Calculated properties

Task: estimate the r2SCAN+D3(BJ) result for CdHg₂Zn₂Te₅ in R3m.
Answer: unit cell volume (hexagonal axes) 960.3 Å³, number of atoms in the cell 30 and volume per atom 32.01 Å³